BaCo(PO₄)F (P2₁2₁2₁, no. 19) / r2SCAN+U / electric field gradient Vzz at Ba -8.22 ×10²¹ V/m² / Ba-site field-gradient asymmetry parameter 0.71 / Ba quadrupolar coupling magnitude 46.9 MHz / position of the highest-frequency peak in the barium NQR spectrum 25.4 MHz / electric field gradient Vzz at Co -8.57 ×10²¹ V/m² / Co-site field-gradient asymmetry parameter 0.66
SrSiTeO₆ (P312, no. 149) / DFT (r2SCAN) / electric field gradient Vzz at Sr -7.25 ×10²¹ V/m² / Sr-site field-gradient asymmetry parameter 0.00 / Sr quadrupolar coupling magnitude 53.5 MHz / position of the highest-frequency peak in the strontium NQR spectrum 8.92 MHz / electric field gradient Vzz at Si 0.146 ×10²¹ V/m² / Si-site field-gradient asymmetry parameter 0.00